Simulation summary

Calculations on In₆Pd in No. 123 with r²SCAN yield a conventional cell volume of 171.3 Å³ and a number of formula units Z of 1.
With AM05, we obtain for Ca2HgSn in Fm-3m a conventional cell volume of 434.9 Å³ and a number of formula units Z of 4.
Calculations on bismuth oxysulfide (Bi₂O₂S) in No. 64 with r2SCAN+D4 yield a conventional cell volume (20 atoms) of 353.6 Å³.
With r²SCAN, we obtain for LuBiTa2O8 in P2 a conventional cell volume (Z = 1) of 152.2 Å³ and a volume per atom of 12.68 Å³.
With r2SCAN+U, we obtain for NiZnBaF₇ in No. 14 a conventional cell volume (Z = 4) of 508.8 Å³.
Calculations on SiGeO₄ in No. 82 with SevenNet-l3i5 (machine-learned potential) yield a conventional cell volume of 192.6 Å³ and a number of formula units Z of 2.
Calculations on Al₂SiS in No. 122 with GGA-PBEsol yield a conventional cell volume of 345.0 Å³ and a number of formula units Z of 4.
Calculations on Pd3NiGe2Si2 in Pm with GGA-PBE yield a conventional cell volume of 121.3 Å³ and a number of formula units Z of 1.
With r²SCAN, we obtain for InTi₂N in No. 166 a conventional cell volume (hexagonal axes) of 172.1 Å³ and a number of atoms in the cell of 12.
With BEEF-vdW, we obtain for La₈P₄SeS₂ in No. 12 a conventional cell volume (Z = 2) of 865.3 Å³.
Calculations on AuPt₆B₃ in No. 1 with r²SCAN yield a conventional cell volume of 137.5 Å³, a number of formula units Z of 1 and a volume per atom of 13.75 Å³.
Calculations on TiCu₂Na₂Se₄ in No. 132 with r2SCAN+rVV10 yield a conventional cell volume (18 atoms) of 396.7 Å³ and a volume per atom of 22.04 Å³.
With r²SCAN, we obtain for ScNi4Pt in Cmmm a conventional cell volume (Z = 2) of 161.0 Å³ and a volume per atom of 13.42 Å³.
With r²SCAN, we obtain for Ca₂H₃Br in No. 164 a conventional cell volume (6 atoms) of 90.00 Å³.
Calculations on Cu₃Ti₂Si in No. 194 with PET-OMat-S (machine-learned potential) yield a conventional cell volume of 162.1 Å³, a number of formula units Z of 2 and a volume per atom of 13.51 Å³.
Calculations on GaAs₅ in No. 9 with r2SCAN+D3(BJ) yield a conventional cell volume of 579.0 Å³ and a number of atoms in the cell of 24.
Calculations on ZrWSe4 in P21/m with r2SCAN+rVV10 yield a conventional cell volume of 278.5 Å³ and a number of formula units Z of 2.
Calculations on Na4CuHgO3 in P4/mmm with r²SCAN yield a conventional cell volume (9 atoms) of 133.4 Å³.
Calculations on IrPdGeSi in No. 99 with PET-OMat-S (machine-learned potential) yield a conventional cell volume of 60.28 Å³ and a number of formula units Z of 1.
With rev-vdW-DF2, we obtain for As₂I₂F₁₁ in No. 5 a conventional cell volume of 503.8 Å³ and a number of atoms in the cell of 30.
With r2SCAN+D3(BJ), we obtain for WSSe in No. 187 a conventional cell volume of 115.2 Å³ and a number of formula units Z of 2.
With GGA-PBEsol, we obtain for HfTi3Ni2Si4 in Amm2 a conventional cell volume of 280.2 Å³, a number of formula units Z of 2 and a volume per atom of 14.01 Å³.
With MACE-MPA-0 (machine-learned potential), we obtain for Mg₄KAs₃ in No. 166 a conventional cell volume (hexagonal axes) of 619.7 Å³, a number of formula units Z of 3 and a volume per atom of 25.82 Å³.
Calculations on RhLaSi in No. 129 with HSE (remark: doubtful: it relaxed to a cell whose proportions differ from the given one's by over 8%) yield a conventional cell volume of 132.3 Å³ and a number of formula units Z of 2.
With SevenNet-l3i5 (machine-learned potential), we obtain for AuFeAs₄ in No. 10 (remark: doubtful: it relaxed to a cell whose proportions differ from the given one's by over 8%) a conventional cell volume (Z = 1) of 110.9 Å³ and a volume per atom of 18.49 Å³.
With r²SCAN, we obtain for NaCl-type gadolinium monotelluride a conventional cell volume of 241.4 Å³, a number of formula units Z of 4 and a volume per atom of 30.17 Å³.
Calculations on FrScSe2 in P63/mmc with GGA-PBEsol yield a conventional cell volume of 230.0 Å³, a number of formula units Z of 2 and a volume per atom of 28.75 Å³.
With PBE+U, we obtain for InPd₃EuMg₂ in No. 59 a conventional cell volume of 298.5 Å³ and a number of formula units Z of 2.
With r²SCAN, we obtain for AlCu₂La₂ in No. 71 a conventional cell volume (Z = 2) of 224.8 Å³ and a volume per atom of 22.48 Å³.
Calculations on WSc₂B₆ in No. 191 with TM yield a conventional cell volume (9 atoms) of 82.66 Å³.
With r²SCAN, we obtain for CuNb₂ in No. 69 a conventional cell volume of 191.0 Å³, a number of atoms in the cell of 12 and a volume per atom of 15.92 Å³.
Calculations on MnHgRb₂F₆ in No. 225 with r2SCAN+U yield a conventional cell volume of 672.8 Å³, a number of atoms in the cell of 40 and a volume per atom of 16.82 Å³.